Calculated properties

Calculations on MgZnGeSe4 (space group I-4) with SevenNet-l3i5 (machine-learned potential) yield a volume of the conventional unit cell of 364.0 Å³ and a number of atoms in the cell of 14.
Calculations on Co$_{12}$Nb$_2$P$_7$ (space group P-6, hexagonal) with r²SCAN yield a volume of the conventional unit cell of 234.8 Å³, a number of formula units Z of 1 and a volume per atom of 11.18 Å³.
Calculations on Ga$_4$PtIr$_3$Ca$_2$ (space group P-4m2, tetragonal) with r²SCAN yield a volume of the conventional unit cell of 182.0 Å³, a number of atoms in the cell of 10 and a volume per atom of 18.20 Å³.
With AM05, we obtain for rocksalt potassium bromide (space group Fm-3m, cubic) a volume of the conventional unit cell (8 atoms) of 297.2 Å³ and a volume per atom of 37.16 Å³.
Calculations on AuTlSe$_6$ (space group P-1, triclinic) with r2SCAN+rVV10 yield a volume of the conventional unit cell of 227.2 Å³ and a number of formula units Z of 1.
Calculations on Rh$_6$WNb (space group P-3m1, trigonal) with GGA-PBEsol yield a volume of the conventional unit cell (Z = 2) of 224.4 Å³.
With r2SCAN+rVV10, we obtain for AlRu$_3$Sb$_4$ (space group P-4n2, tetragonal) a volume of the conventional unit cell (32 atoms) of 604.2 Å³.
With PET-OMAD-S (machine-learned potential), we obtain for rocksalt scandium monobismuthide (space group Fm-3m, cubic) a volume of the conventional unit cell (Z = 4) of 209.2 Å³.
With optB88-vdW, we obtain for BiAg$_3$Rb$_2$CsSb (space group R3m, rhombohedral) a volume of the conventional unit cell (hexagonal axes) of 822.3 Å³, a number of atoms in the cell of 24 and a volume per atom of 34.26 Å³.
Calculations on LuCd2SbO6 (space group R3) with r²SCAN yield a volume of the conventional unit cell (hexagonal axes, 30 atoms) of 385.8 Å³.
With HSE06+D3, we obtain for Pb$_2$Pd (space group I4/mcm, tetragonal) a volume of the conventional unit cell (12 atoms) of 263.8 Å³ and a volume per atom of 21.98 Å³.
With PET-OMAD-S (machine-learned potential), we obtain for Pb$_2$ZnY (space group P4/nmm, tetragonal) a volume of the conventional unit cell of 193.5 Å³, a number of formula units Z of 2 and a volume per atom of 24.19 Å³.
With r²SCAN, we obtain for In$_4$Zn$_2$Sc$_3$ (space group C2/m, monoclinic) a volume of the conventional unit cell of 373.5 Å³ and a number of atoms in the cell of 18.
With vdW-DF-cx, we obtain for BiPb$_2$SbS$_6$ (space group C2/m, monoclinic) a volume of the conventional unit cell of 523.0 Å³ and a number of formula units Z of 2.
Calculations on VSc (space group R-3m, rhombohedral) with MACE-MPA-0 (machine-learned potential) yield a volume of the conventional unit cell (hexagonal axes) of 110.5 Å³ and a number of formula units Z of 3.
Calculations on InErCs$_2$Br$_6$ (space group C2/c, monoclinic) with r2SCAN+rVV10 yield a volume of the conventional unit cell of 2951 Å³ and a number of atoms in the cell of 80.